DFT results

Formula; Symmetry; System; Method; Remark; Result; experimental value
KHfON; Pca21; -; r2SCAN; -; "principal EFG component Vzz at the K site -1.58 ×10²¹ V/m²; EFG asymmetry (K) 0.54; magnitude of CQ(K) 2.30 MHz; frequency of the uppermost K NQR line 1.20 MHz; principal EFG component Vzz at the Hf site -13.2 ×10²¹ V/m²; EFG asymmetry (Hf) 0.70"; -
rhombohedral Ti3V2W(PO4)6; No. 146; -; r2SCAN+U; -; ΔHf -2.65 eV atom⁻¹; -
Bi4IrO9; R3; -; r2SCAN; -; ΔHf -0.99 eV atom⁻¹; -
triclinic MgSc2VO6; No. 1; -; HSE06; -; "ε∞ 4.30; n 2.07; linear birefringence 0.097; sub-bandgap reflectance 0.122; clamped-ion polarisability 13.5 Å³ per formula unit"; -
tetragonal Na2UCl6; No. 136; -; r2SCAN+U; -; magnetization 0.090 T; -
NaCl-type thulium nitride; -; -; r2SCAN+rVV10; -; ΔHf -2.19 eV atom⁻¹; formation enthalpy -334 kJ/mol, or -1.73 eV/atom (rock salt)
hexagonal NiWSb2; No. 194; -; PBEsol+DMFT; -; "largest long-lived d-shell local moment in the paramagnetic state 0.033 μ_B; maximum equal-time d-shell moment 0.947 μ_B; QP mass enhancement 1.085"; -
tetragonal BeZn2CdTe4; No. 111; using the BeMgZn2Te4 cell parameters; PET-OMat-S (machine-learned potential); -; lowest Γ-point phonon frequency excluding acoustic modes (imaginary reported as negative) 44.84 cm⁻¹; -
PuVO5; C2/c; -; r2SCAN; -; "magnetic moment at the Pu site 2.68 μ_B; magnetic moment at the V site 0.03 μ_B"; -
tetragonal SrY2Sn9; No. 123; -; r2SCAN; -; "reflectivity at 450 nm 72 %; reflectivity at 550 nm 75 %; reflectivity at 633 nm 78 %; reflectivity at 650 nm 78 %"; -
amorphous Hf2Si2O5N2; -; Si on O's site; HSE06; "this method missed its lab check in oxides; a learned potential made the glass; only 2 of 6 sites gave a value"; trap level σ over sites (vertical transition 0 → -1, energies from Ev) 0.30 eV; -
hexagonal Zr3O; No. 182; -; phonons alone in r2SCAN, at 300 K; -; "r2SCAN electron mean free path at 300 K, including any spin-orbit correction 2.3 nm; ρph(300 K) from r2SCAN with any SOC correction 111.77 μΩ cm"; -
monoclinic SrCa5O6; No. 12; -; r2SCAN; -; "dimensionless Fröhlich hole–phonon coupling constant 3.76; polaron binding energy for holes 264 meV; h⁺ polaron eff. mass 3.7 m0; averaged LO-phonon energy ELO 67 meV"; -
triclinic AuScBrI3; No. 1; -; r2SCAN+rVV10; -; volume 38.3 Å³ per atom; -
orthorhombic MnSnS2; No. 31; -; r2SCAN+rVV10; -; volume 22.8 Å³ per atom; -
Sc3Zr3TiN8; R-3m; -; r2SCAN; -; "N 2p PDOS per atom integrated over occupied states 4.2; N 2p-band center vs. EF (occupied states) -3.68 eV"; -
FeScF6; R-3; -; r2SCAN+U; -; "square root of the per-axis mean-square displacement (MSD) of Fe at 298 K 0.078 Å; square root of the per-axis mean-square displacement (MSD) of Sc at 298 K 0.079 Å; square root of the per-axis mean-square displacement (MSD) of F at 298 K 0.121 Å"; -
tetragonal SnO2 (tin dioxide); No. 87; -; r2SCAN; -; "effective mass of holes in the a–b plane 15 m0; m*h,∥c 12 m0"; -
phoenicochroite (basic lead chromate); -; -; G0W0 from r2SCAN; or more; G₀W₀ quasiparticle hole mass in the direction of largest mass 50 m0; -
SrLa3Bi4; P2/c; -; r2SCAN+rVV10; -; "Sr-4d N(EF) per eV per Sr atom 0.31; La-5d N(EF) per eV per La atom 0.22; La-4f N(EF) per eV per La atom 0.12; Bi-6s N(EF) per eV per Bi atom 0.003; Bi-6p N(EF) per eV per Bi atom 0.81"; -
monoclinic SnIrS3; No. 11; -; r2SCAN+rVV10; -; "interband imaginary permittivity ε″ at 3 eV 10; interband imaginary permittivity ε″ at 5 eV 9.5"; -
Sb2S3(101)/LiF(100) interface; -; -; r2SCAN+rVV10 with HSE06 band edges; -; "hole barrier from Sb2S3 into LiF 3.29 eV; electron barrier from LiF into Sb2S3 -6.78 eV"; -
orthorhombic In4SbAs5; No. 44; -; PBEsol; -; ΔHf -0.03 eV atom⁻¹; -
orthorhombic Zn(NH3)CO3; No. 33; holes; HSE06+SOC; The holes are so heavy that they may hop rather than move in bands, which the calculation assumes; "(S²σ/τ)_max at T = 300 K 10 ×10¹⁰ W/(m K² s); (S²σ/τ)_max at T = 600 K 16 ×10¹⁰ W/(m K² s); (S²σ/τ)_max at T = 900 K 18 ×10¹⁰ W/(m K² s)"; -
monoclinic ZrVO4; No. 12; -; r2SCAN+U; -; B0 144 GPa; -
orthorhombic BaSr2Ga4; No. 71; -; r2SCAN; -; computed band gap 0.00 eV; -
Ta2Pt; I4/mmm; -; HSE06; -; "electronic density of states near the Fermi level (within about 0.2 eV) 0.805 states/eV per atom; ⟨vF⟩ 4.514 10⁵ m/s"; -
orthorhombic In4As3P; No. 25; indium vacancy, at (0, 0, 0) on Wyckoff site 1a, growth optimized to form this defect; r2SCAN+rVV10 with HSE06 band edges; further charges may be stable; formation energy for EF in the middle of the band gap 2.64 eV; -
trigonal NiScS2; No. 156; -; r2SCAN; -; "magnitude of CQ(Sc) 1.42 MHz; frequency of the uppermost Sc NQR line 0.304 MHz"; -
β-lithium orthotantalate; No. 15; lithium antisite on the tantalum site; r2SCAN with HSE06 band edges; -; emission FWHM at 300 K for hole capture in charge state -4 0.70 eV; -
tetragonal MgV2Rh3; No. 123; -; r2SCAN; metallic, and in good metals electrons carry most of the heat; "K/μ 2.12; longitudinal speed of sound 5.79 km s⁻¹; S-wave velocity VS 3.12 km s⁻¹; average sound velocity 3.48 km s⁻¹; θD 429 K; minimum lattice contribution to the thermal conductivity 1.1 W m-1 K-1"; -
LaMg2Sn2; I4/mmm; -; r2SCAN; -; "La 5d PDOS per atom integrated over occupied states 2.2; La 5d-band center vs. EF (occupied states) -1.91 eV; La 4f PDOS per atom integrated over occupied states 0.2; La 4f-band center vs. EF (occupied states) -1.13 eV; Sn 5s PDOS per atom integrated over occupied states 1.5; Sn 5s-band center vs. EF (occupied states) -7.70 eV"; -